{"formula": "Ti₃CN₂(001) surface", "sg": "Immm", "case": "terminated by a half layer of TiC, with TiN beneath", "xc": "DFT-r2SCAN", "average surface stress (fxx + fyy)/2 (positive in tension) [N/m]": 1.5}
{"formula": "BiTiTaO6", "sg": "P-31c", "case": "(10-10) surface, ending in half a plane of Bi2O4 over TiTa", "xc": "DFT-r2SCAN", "average surface stress (fxx + fyy)/2 (positive in tension) [N/m]": -0.4}
{"formula": "intermetallic Ba₂PdGa₁₀(101) surface", "sg": "I4/mmm", "case": "Ga-terminated, with Ga, Ga, Ga and Ba beneath", "xc": "DFT-r2SCAN", "average surface stress (fxx + fyy)/2 (positive in tension) [N/m]": 1.5}
{"formula": "KSrNb2O6F", "sg": "Immm", "case": "(001) surface, ending in K over 2 O", "xc": "DFT-r2SCAN", "average surface stress (fxx + fyy)/2 (positive in tension) [N/m]": -0.6}
{"formula": "intermetallic MnAl₆(110) surface", "sg": "Cmcm", "case": "Al-terminated, with 2 Al beneath", "xc": "DFT-r2SCAN", "average surface stress (fxx + fyy)/2 (positive in tension) [N/m]": 0.9}
{"formula": "half-Heusler MnIrSb", "sg": "F-43m", "case": "(110) surface, ending in MnIrSb over MnIrSb", "xc": "DFT-r2SCAN", "average surface stress (fxx + fyy)/2 (positive in tension) [N/m]": 0.8}
{"formula": "distrontium rhodate (Sr₂RhO₄)", "sg": "I4₁/acd", "case": "(101) surface, O-terminated, with SrO and Rh beneath", "xc": "DFT-r2SCAN", "average surface stress (fxx + fyy)/2 (positive in tension) [N/m]": 0.6}
{"formula": "intermetallic Zr₂Pd₂GaBi(001) surface", "sg": "I-42d", "case": "terminated by a half layer of Pd, with Zr beneath", "xc": "DFT-r2SCAN", "average surface stress (fxx + fyy)/2 (positive in tension) [N/m]": 2.0}
{"formula": "YSi", "sg": "Pnma", "case": "(100) surface, ending in Y over Si", "xc": "DFT-r2SCAN", "average surface stress (fxx + fyy)/2 (positive in tension) [N/m]": 1.0}
{"formula": "intermetallic NiIrCuGa(100) surface", "sg": "F-43m", "case": "terminated by a half layer of CuGa, with NiIr beneath", "xc": "DFT-r2SCAN", "average surface stress (fxx + fyy)/2 (positive in tension) [N/m]": 3.5}
{"formula": "lanthanum platinum arsenide La₂PtAs₂", "sg": "P6₃/mmc", "case": "(10-12) surface, La-terminated, with a half layer of Pt and As beneath", "xc": "r2SCAN+rVV10", "average surface stress (fxx + fyy)/2 (positive in tension) [N/m]": 0.1}
{"formula": "La2Sc2O5", "sg": "Imma", "case": "(011) surface, ending in half a plane of Sc over O", "xc": "DFT-r2SCAN", "average surface stress (fxx + fyy)/2 (positive in tension) [N/m]": 0.7}
{"formula": "L10 TiGa(110) surface", "case": "TiGa-terminated, with TiGa beneath", "xc": "DFT-r2SCAN", "average surface stress (fxx + fyy)/2 (positive in tension) [N/m]": 3.4}
{"formula": "intermetallic GdMg₃(111) surface", "sg": "Fm-3m", "case": "terminated by a half layer of Mg, with Mg and Gd beneath", "xc": "DFT-r2SCAN", "average surface stress (fxx + fyy)/2 (positive in tension) [N/m]": 0.5}
{"formula": "Lu5Ru2O12", "sg": "C2/m", "case": "(001) surface, ending in half a plane of Ru over 2 O", "xc": "DFT-r2SCAN", "average surface stress (fxx + fyy)/2 (positive in tension) [N/m]": 2.2}
{"formula": "Eu2Rh5B4", "sg": "Fmmm", "case": "(001) surface, ending in half a plane of Rh over Eu", "xc": "DFT-r2SCAN", "average surface stress (fxx + fyy)/2 (positive in tension) [N/m]": 2.4}